According to r2SCAN meta-GGA, La2Rh2Au [Cmmm] has a unit cell volume of 232.1 Å³ and a number of atoms in the cell of 10.
According to r²SCAN+rVV10, Cu4TeS3 [R-3m] has a volume of the unit cell (hexagonal axes) of 896.6 Å³ and a number of atoms in the cell of 48.
At the r2SCAN meta-GGA level, ScCr2Ga4 [I4/mmm] shows a cell volume (14 atoms) of 205.1 Å³.
According to HSE06 hybrid DFT, Na3Sn2ClF6 [R-3c] has a conventional cell volume (hexagonal axes, 72 atoms) of 1277 Å³.
At the r2SCAN meta-GGA level, Li2MgIn [Fm-3m] shows a cell volume V of 297.3 Å³ and a number of formula units Z of 4.
According to DFT (PBE), zinc-blende ZnS [F-43m] has a cell volume V of 162.0 Å³ and a number of formula units Z of 4.
According to r2SCAN meta-GGA, Th2GaAs [P4/mmm] has a cell volume V of 111.4 Å³ and a number of atoms in the cell of 4.
According to r²SCAN+rVV10, MgAs2Te2Se2 [R-3m] has a cell volume V (hexagonal axes) of 529.2 Å³ and a number of formula units Z of 3.
According to r2SCAN meta-GGA, CsAl2Ti2F15 [C2] has a unit cell volume of 548.0 Å³ and a number of formula units Z of 2.
According to SevenNet-0 (machine-learned potential), LaNi2SiGe [I4mm] has a volume of the conventional unit cell of 168.9 Å³ and a number of formula units Z of 2.
At the r²SCAN+D3(BJ)-ATM level, BaLaV2O5 [P4/mmm] shows a cell volume V of 119.2 Å³ and a number of atoms in the cell of 9.
According to r2SCAN meta-GGA, RuRh2 [Amm2] has a volume of the conventional unit cell of 327.4 Å³ and a number of formula units Z of 8.
At the PBE+D3(BJ) level, AlB5N6 [P-62m] shows a conventional cell volume of 113.0 Å³ and a number of formula units Z of 1.
At the r²SCAN+rVV10 level, Ca3SbBO3 [P63/mmc] shows a volume of the conventional unit cell of 288.3 Å³ and a number of formula units Z of 2.
According to HSE06 hybrid DFT, Al3InAsBi3 [Pmm2] has a conventional cell volume (8 atoms) of 247.8 Å³ and a volume per atom of 30.98 Å³.
At the r²SCAN+SOC level, Sc5CuS8 [F-43m] shows a unit cell volume of 1183 Å³ and a number of formula units Z of 4.